DFT results

Task: estimate the r2SCAN+rVV10 result for K2PdF4 in I4/mmm.
Answer: cell volume V (Z = 2) 245.7 Å³

Task: estimate the MACE-MPA-0 (machine-learned potential) result for rhombohedral In4P2BiSb in R3m.
Answer: cell volume V (hexagonal axes, 24 atoms) 767.1 Å³ and volume per atom 31.96 Å³

Task: estimate the PET-OMat-S (machine-learned potential) result for tetragonal CaCu2SiAs in I4mm.
Answer: cell volume V 169.9 Å³ and number of atoms in the cell 10

Task: estimate the MACE-MPA-0 (machine-learned potential) result for orthorhombic NiSi in Immm (remark: doubtful: it relaxed to a cell whose proportions differ from the given one's by over 8%).
Answer: cell volume V 99.01 Å³, number of formula units Z 4 and volume per atom 12.38 Å³

Q: What does PBE give for cubic Ag2NiSn in Fm-3m?
A: The cell volume V (16 atoms) is 276.7 Å³.

Task: estimate the r²SCAN result for BaIn in Cmcm.
Answer: cell volume V 582.7 Å³, number of atoms in the cell 16 and volume per atom 36.42 Å³

Q: What does PBEsol give for tetragonal BaGeP2 in I-42d?
A: The cell volume V (16 atoms) is 400.2 Å³.

Task: estimate the MACE-MPA-0 (machine-learned potential) result for L10 CoPt in P4/mmm.
Answer: cell volume V 27.05 Å³ and number of formula units Z 1

Task: estimate the r²SCAN result for tetragonal Ni6InSi in P4/mmm.
Answer: cell volume V (Z = 1) 92.16 Å³

Q: What does PBE give for cubic Cs4ICl3 in Im-3m?
A: The cell volume V is 620.6 Å³ and the number of formula units Z is 2.

Q: What does LDA give for AgPbAlAs2 in Pmmm?
A: The cell volume V (Z = 1) is 130.3 Å³ and the volume per atom is 26.07 Å³.

Q: What does PBEsol give for HfTiC in R3m?
A: The cell volume V (hexagonal axes, Z = 3) is 129.3 Å³.